Simulation summary

1. Mn2C (Pnnm): DFT (r2SCAN) theoretical band gap 0.00 eV